- chalcopyrite cadmium germanium arsenide, In replacing Cd (In_{Cd}), growth conditions giving the lowest defect formation energy: r²SCAN+rVV10 with HSE06 band edges formation energy (charge +1, Fermi level at VBM) -0.13 eV, formation energy (charge 0, Fermi level at VBM) 0.38 eV
- Ag3Cl8 in C2/m: HSE theoretical smallest direct band-gap energy E_g,dir 0.97 eV
- Ba4 P4 Ti1 in P4_2/nmc, no. 137: r²SCAN+rVV10 electron effective mass for density of states calculations 0.99 m0, electron effective density of states (Nc) at 300 K 2.5e+19 cm⁻³, gap to the next-higher conduction band 0.14 eV, hole effective mass 0.83 m0, hole density-of-states effective mass 1.9 m0, effective density of states for holes at T = 300 K 6.4e+19 cm⁻³
- Bi3 Co1 O7 in Ama2, no. 40: r²SCAN+U electron effective mass m* 1.70 m0
- La2 Ru1 Sn2 in C2/m, no. 12: r²SCAN minimum ruthenium–tin bond distance d_min 2.65 angstrom, minimum lanthanum–ruthenium bond distance d_min 3.18 angstrom, minimum lanthanum–tin bond distance d_min 3.22 angstrom
- hexagonal lanthanum oxide in P-3m1, no. 164, Si replacing La neighboring a La monovacancy (Si_{La}–V_{La}): r²SCAN (remark: the host may rearrange around Si_La–v_La(+1); Si_La–v_La can rearrange into a lower defect; the host may rearrange around v_La(0)) association energy for Si_{La}^{•} + V_{La}^{×} ⇌ (Si_{La}–V_{La})^{•} (energy released on pairing) 0.61 eV
- Fe8 Mg3 Zr1 in R3m, no. 160: r²SCAN DOS at E_F 0.75 per eV per atom
- MgCo2F6 in P-31m: CHGNet 0.3.0 (machine-learned potential) (remark: doubtful: it relaxed to a cell whose proportions differ from the given one's by over 8%) lowest ω_opt(Γ) (< 0 if imaginary) 75.05 cm⁻¹
- Ni3 Sc1 in R-3m, no. 166: r²SCAN shear modulus of elasticity 71.6 GPa, tensile modulus 188 GPa, Poisson's ratio ν 0.31, theoretical density 7.12 g/cc, bulk modulus B 167 GPa, elastic anisotropy index Aᵁ 0.27
- amorphous Si0.58Al0.3Zr0.12O1.85: r²SCAN+rVV10 (remark: a learned potential made the glass) mass per unit volume 2.67 g/cc
- As1 Se4 Sn5 in I4/m, no. 87: r²SCAN+rVV10 spectral reflectance R(λ) at 450 nm 67 %, spectral reflectance R(λ) at 550 nm 67 %, spectral reflectance R(λ) at 633 nm 63 %, spectral reflectance R(λ) at 650 nm 61 %
- sodium ozonide in Imm2, no. 44: r²SCAN shear modulus of elasticity 12.2 GPa, tensile modulus 32.1 GPa, Poisson's ratio ν 0.32, theoretical density 2.28 g/cc, bulk modulus B 26.5 GPa, elastic anisotropy index Aᵁ 1.1